{"compound": "ZnGe", "space_group": "Cmc21", "method": "DFT-LDA", "unit cell volume [Å³]": 152.6, "number of formula units Z": 4, "volume per atom [Å³]": 19.08}
{"compound": "Ba2GaSn", "space_group": "#38", "method": "SevenNet-l3i5 (machine-learned potential)", "unit cell volume [Å³]": 308.5, "number of formula units Z": 2}
{"compound": "Y2Cu3AuAl4", "space_group": "#115", "method": "r²SCAN", "unit cell volume (Z = 1) [Å³]": 176.3}
{"compound": "SrZn11", "space_group": "#141", "method": "r²SCAN", "unit cell volume (48 atoms) [Å³]": 763.2}
{"compound": "rock-salt tin monophosphide", "method": "GGA-PBEsol", "unit cell volume (Z = 4) [Å³]": 167.7}
{"compound": "Nb2Ni2Zn3", "space_group": "#12", "method": "MACE-MPA-0 (machine-learned potential)", "unit cell volume (Z = 2) [Å³]": 201.1}
{"compound": "ScMn6Ge6", "space_group": "#191", "method": "DFT-LDA", "unit cell volume [Å³]": 171.9, "number of atoms in the cell": 13, "volume per atom [Å³]": 13.23}
{"compound": "GaAlO3", "space_group": "#160", "method": "GGA-PBEsol", "unit cell volume (hexagonal axes) [Å³]": 143.8, "number of atoms in the cell": 15, "volume per atom [Å³]": 9.586}
{"compound": "TaAgCu4", "space_group": "#216", "method": "SCAN+rVV10", "unit cell volume [Å³]": 308.2, "number of atoms in the cell": 24}
{"compound": "Zn4Fe11O20", "space_group": "#88", "method": "r2SCAN+U", "unit cell volume (Z = 4) [Å³]": 1513}
{"compound": "ordered CaGe2As0.5P1.5", "space_group": "#6", "method": "rVV10", "unit cell volume (10 atoms) [Å³]": 224.1}
{"compound": "Ca2Rh2Zn", "space_group": "C2/c", "method": "GGA-PBEsol", "unit cell volume [Å³]": 397.2, "number of atoms in the cell": 20}
{"compound": "Mg5ZnSe5Te", "space_group": "#143", "method": "GGA-PBEsol", "unit cell volume [Å³]": 318.3, "number of formula units Z": 1}
{"compound": "molybdenum monocarbide", "space_group": "#194", "method": "MACE-MPA-0 (machine-learned potential)", "unit cell volume [Å³]": 47.31, "number of formula units Z": 2, "volume per atom [Å³]": 11.83}
{"compound": "Sr2ThAs2Te", "space_group": "#164", "method": "r2SCAN+rVV10", "unit cell volume [Å³]": 189.1, "number of atoms in the cell": 6, "volume per atom [Å³]": 31.51}
{"compound": "InAlN2", "space_group": "P3m1", "method": "GGA-PBE", "unit cell volume [Å³]": 53.03, "number of atoms in the cell": 4, "volume per atom [Å³]": 13.26}